Simulation summary

Formula	Space group	Case	Method	Remark	Result
β-Ge3N4	-	+3% biaxial strain in the (11-20) plane	MACE-MPA-0+D3(BJ) (machine-learned potential)	-	ΔE vs. the undeformed cell 19.21 meV/atom; ⟨σ∥⟩ (tension positive) 8.170 GPa
Ba1 F1 Ge1 Sc1	P4/nmm	on the lattice of BaAlGeF	hybrid DFT (HSE06)	doubtful	calculated minimum direct band gap 0.498 eV
Co5 Fe2 Si1	Pbam	(100) face, 9.6 Å film	DFT (r2SCAN)	-	γ_surf 2.48 J m-2
Au1 Cu2 Sc4 Zn1	R-3m	-	DFT (r2SCAN)	-	Vzz(Cu) 0.55 ×10²¹ V/m²; η of the EFG at Cu 0.00; magnitude of e²qQ/h at the Cu site 2.93 MHz; highest Cu NQR frequency 1.46 MHz; Vzz(Zn) -0.65 ×10²¹ V/m²; η of the EFG at Zn 0.00
Li3 N1	P6/mmm	+2.4% biaxial strain in the (0001) plane	DFT-PBEsol	-	out-of-plane strain normal to (0001) -0.231 %
B1 F1 Mg2 O3	Pnma	-	r2SCAN+rVV10	-	net magnetic moment μ 0.00 μB/atom
O6 Sr3 W1	P21/c	electrons	r2SCAN+SOC	-	maximum S²σ/τ at 300 K 9.5 ×10¹⁰ W/(m K² s); maximum S²σ/τ at 600 K 23 ×10¹⁰ W/(m K² s); maximum S²σ/τ at 900 K 29 ×10¹⁰ W/(m K² s)
hexagonal Li3Sb	P63/mmc	-	DFT (r2SCAN)	-	mean Bader charge on lithium atoms 0.86 e; mean Bader charge on antimony atoms -2.59 e
Al3 Hf3 Pt1 Si2	P-62m	-	DFT-PBEsol	-	average volume per atom 16.4 Å3/atom
Cl6 Mn1 Na2 Tl1	R3	-	r2SCAN+U+rVV10	-	energy above hull (E_hull) 60 meV/atom; calculated density 3.41 g/cm^3; formation energy with SOC -1.551 eV per atom
ZrFe4Ni	F-43m	-	DFT (r2SCAN)	-	Zr 4d partial density of states at the Fermi level per eV per Zr atom 0.78; Fe 3d partial density of states at the Fermi level per eV per Fe atom 0.82; Ni 3d partial density of states at the Fermi level per eV per Ni atom 1.39
Ag1 Au5 Mg2	Pbam	-	DFT (r2SCAN)	-	nearest-neighbour Ag–Au distance 2.86 Å; nearest-neighbour Mg–Au distance 2.88 Å